Calculated properties

Within r2SCAN meta-GGA, hexagonal Ni4MnLa (P-6m2, hexagonal) is found to have a cell volume V (6 atoms) of 88.32 Å³.

Within r²SCANh, rutile (titanium(IV) oxide) is found to have a volume of the unit cell (6 atoms) of 61.86 Å³ and a volume per atom of 10.31 Å³.

orthorhombic MnBaSe2 (Pnma, orthorhombic) was studied in r²SCAN+rVV10, where its conventional cell volume (16 atoms) equals 457.0 Å³ and its volume per atom equals 28.56 Å³.

trigonal Ag2SrTe2 (P-3m1, trigonal) was studied in r²SCANh, where its unit cell volume equals 147.1 Å³ and its number of formula units Z equals 1.

baddeleyite-type NbNO was studied in MACE-MPA-0 (machine-learned potential), where its unit cell volume (Z = 4) equals 133.7 Å³ and its volume per atom equals 11.14 Å³.

Within PET-OMAD-S (machine-learned potential), cubic CdNa6I8 (Fm-3m, cubic) is found to have a unit cell volume (Z = 4) of 2086 Å³.

tetragonal Ni4Fe3Co (P4/mmm, tetragonal) was studied in EAM (force field), where its conventional cell volume equals 89.87 Å³ and its number of atoms in the cell equals 8.

orthorhombic MnSmS2Br (Pnma, orthorhombic) was studied in DFT (PBE), where its unit cell volume equals 449.8 Å³ and its number of atoms in the cell equals 20.

Within PET-MAD-S 1.6+D3(BJ) (machine-learned potential), tetragonal indium monoantimonide (InSb) (P42/mnm, tetragonal) is found to have a unit cell volume of 290.7 Å³, a number of atoms in the cell of 8 and a volume per atom of 36.33 Å³.

orthorhombic lanthanum rhodium oxide was studied in vdW-DF2, where its volume of the unit cell equals 274.4 Å³ and its number of atoms in the cell equals 20.

tetragonal CuMgPCl (P4/mmm, tetragonal) was studied in PET-OMat-S (machine-learned potential), where its unit cell volume (Z = 1) equals 70.60 Å³ and its volume per atom equals 17.65 Å³.

Within DFT (PBE), rock-salt RbBr (Fm-3m) is found to have a volume of the unit cell of 345.7 Å³ and a number of atoms in the cell of 8.

HfPtAu (P4/nmm) was studied in r2SCAN meta-GGA, where its cell volume V (Z = 2) equals 106.6 Å³.

Within PBE+D3(BJ), monoclinic PtTiSe4 (P2/m, monoclinic) is found to have a unit cell volume of 124.1 Å³, a number of formula units Z of 1 and a volume per atom of 20.68 Å³.

trigonal LuCaNaF6 (P3, trigonal) was studied in DFT (PBEsol), where its unit cell volume (9 atoms) equals 106.5 Å³.

monoclinic Ga2Co4Y2La (C2/m, monoclinic) was studied in r2SCAN meta-GGA, where its volume of the unit cell equals 338.9 Å³ and its number of atoms in the cell equals 18.

VPtNi (Imm2) was studied in DFT (PBE), where its unit cell volume (Z = 2) equals 78.87 Å³ and its volume per atom equals 13.14 Å³.

MgSn2Se3 (C2/c) was studied in r2SCAN meta-GGA, where its volume of the unit cell (Z = 4) equals 609.4 Å³.

SnPtO4 (P2/m) was studied in DFT-LDA, where its cell volume V (6 atoms) equals 66.18 Å³.

PbZn2HgSe2Te2 (Cm) was studied in PET-OMat-S (machine-learned potential), where its unit cell volume (16 atoms) equals 497.6 Å³ and its volume per atom equals 31.10 Å³.

monoclinic WNbS4 (Cm, monoclinic) was studied in GFN1-xTB (tight binding), where its volume of the unit cell equals 195.7 Å³ and its number of atoms in the cell equals 12.

hexagonal titanium(IV) carbide (TiC) (P63mc, hexagonal) was studied in DFT (PBEsol), where its unit-cell volume (8 atoms) equals 92.18 Å³ and its volume per atom equals 11.52 Å³.

Within HSE06 hybrid DFT, tetragonal Ga2S2Se (I41md, tetragonal) is found to have a unit-cell volume of 506.5 Å³, a number of formula units Z of 4 and a volume per atom of 25.33 Å³.

orthorhombic WY2N4 (Fddd, orthorhombic) was studied in r2SCAN meta-GGA, where its unit cell volume equals 834.5 Å³ and its number of formula units Z equals 8.